DFT results

compound, symmetry, theory, result
Bi2Rb, Fd-3m, r2SCAN, unit-cell volume (24 atoms) 897.3 Å³
HfZnZr4, P4/mmm, PET-OMat-S (machine-learned potential), unit-cell volume 130.0 Å³; number of atoms in the cell 6
Ca2O6WZn, I4/m, LDA, unit-cell volume 223.7 Å³; number of atoms in the cell 20
As2Ca2PSr, Amm2, HSE06, unit-cell volume 650.7 Å³; number of formula units Z 4; volume per atom 27.11 Å³
Co6IrPt, Fm-3m, r2SCAN, unit-cell volume (32 atoms) 388.2 Å³
MnRu5Sn6, C2/m, PBEsol, unit-cell volume 460.8 Å³; number of formula units Z 2; volume per atom 19.20 Å³
NiRu3Ti4, Pmmm, r2SCAN, unit-cell volume (Z = 1) 113.7 Å³
Cu2La, P6/mmm, optB88-vdW, unit-cell volume 62.32 Å³; number of formula units Z 1
Nb5Ti, C2/m, PBEsol, unit-cell volume 208.1 Å³; number of atoms in the cell 12
CaTiN2, Pmmn, r2SCAN, unit-cell volume (Z = 2) 107.3 Å³; volume per atom 13.42 Å³
NbTaTe4, R3m, optB86b-vdW, unit-cell volume (hexagonal axes) 474.1 Å³; number of atoms in the cell 18
AsBi4IO4, C2/m, PBEsol+D3(BJ), unit-cell volume (20 atoms) 384.1 Å³
anti-Ruddlesden–Popper As2Ca4O, I4/mmm, MACE-MPA-0+D3(BJ) (machine-learned potential), unit-cell volume 313.2 Å³; number of atoms in the cell 14
α-SnSe, Pnma, r²SCAN+rVV10, unit-cell volume (Z = 4) 218.9 Å³
Au3Cu2In, Cmmm, r2SCAN, unit-cell volume (Z = 4) 388.5 Å³
La4O4SSe2, Amm2, r2SCAN, unit-cell volume (Z = 2) 455.6 Å³
GeO8SiSn2, I-4m2, BLYP, unit-cell volume 291.8 Å³; number of formula units Z 2
F6H2MgMn, P21/c, r²SCAN+U, unit-cell volume (Z = 2) 235.4 Å³
AuBr6CuNa2, P1, r²SCAN+rVV10, unit-cell volume 272.8 Å³; number of atoms in the cell 10
AsCaGeRu2, I4mm, PBEsol, unit-cell volume (10 atoms) 176.4 Å³
Al2AsB2P3, P3m1, LDA, unit-cell volume (Z = 1) 129.0 Å³; volume per atom 16.12 Å³
Mo2Se6V, P-31m, r²SCAN+rVV10, unit-cell volume 184.0 Å³; number of formula units Z 1
CO8Si3, Cmmm, MACE-MPA-0 (machine-learned potential), unit-cell volume 186.5 Å³; number of formula units Z 2
Rb2ZnO2, Ibam, SevenNet-0 (machine-learned potential), unit-cell volume 395.8 Å³; number of atoms in the cell 20